We ran r²SCAN+rVV10 on MgNiO3 (space group R-3) and found that its unit cell volume (hexagonal axes) is 276.0 Å³, its number of formula units Z is 6 and its volume per atom is 9.200 Å³.
When TiPt3K2I6Cl6 (space group C2/m) is calculated with DFT (r2SCAN), the unit cell volume (Z = 2) is 1161 Å³ and the volume per atom is 32.25 Å³.